First-principles data

r2SCAN gives Au6Ge2Zn [C2/m] an average net Bader charge per Au atom of -0.28 e, an average net Bader charge per Zn atom of 0.64 e and an average net Bader charge per Ge atom of 0.52 e.

r2SCAN predicts that AsNaO5Th [C2/c] has an average net Bader charge per Na atom of 0.90 e, an average net Bader charge per Th atom of 2.83 e, an average net Bader charge per As atom of 2.85 e and an average net Bader charge per O atom of -1.32 e.

r2SCAN+U+rVV10 gives AgCl5FeNa [C2/c] an average net Bader charge per Na atom of 0.88 e, an average net Bader charge per Ag atom of 0.62 e, an average net Bader charge per Fe atom of 1.60 e and an average net Bader charge per Cl atom of -0.62 e.

r2SCAN predicts that Au2MnZn6 [C2/m] has an average net Bader charge per Mn atom of 0.77 e, an average net Bader charge per Au atom of -0.93 e and an average net Bader charge per Zn atom of 0.18 e.

r2SCAN gives G-phase Ge7Ni16Zr6 an average net Bader charge per Zr atom of 1.51 e, an average net Bader charge per Ni atom of -0.46 e and an average net Bader charge per Ge atom of -0.25 e.

r2SCAN gives Sr2ZnO3 [Pnma] an average net Bader charge per Sr atom of 1.56 e, an average net Bader charge per Zn atom of 1.15 e and an average net Bader charge per O atom of -1.42 e.

r2SCAN gives BGe3Nb5 [P63/mcm] an average net Bader charge per Nb atom of 0.97 e, an average net Bader charge per Ge atom of -1.18 e and an average net Bader charge per B atom of -1.33 e.

r2SCAN gives MnP2Rh [Pmc21] an average net Bader charge per Mn atom of 0.80 e, an average net Bader charge per Rh atom of -0.02 e and an average net Bader charge per P atom of -0.39 e.

r2SCAN gives BInO3 [Pnma] an average net Bader charge per In atom of 2.07 e, an average net Bader charge per B atom of 2.42 e and an average net Bader charge per O atom of -1.50 e.

r2SCAN predicts that Sr2CuTaS5 [Cmc21] has an average net Bader charge per Sr atom of 1.53 e, an average net Bader charge per Cu atom of 0.52 e, an average net Bader charge per Ta atom of 2.15 e and an average net Bader charge per S atom of -1.15 e.

r2SCAN predicts that HfZr2InN [P4/mmm] has an average net Bader charge per Hf atom of 1.06 e, an average net Bader charge per Zr atom of 1.19 e, an average net Bader charge per In atom of -1.37 e and an average net Bader charge per N atom of -2.06 e.

r2SCAN gives BGa3N4 [Cm] an average net Bader charge per Ga atom of 1.65 e, an average net Bader charge per B atom of 2.13 e and an average net Bader charge per N atom of -1.77 e.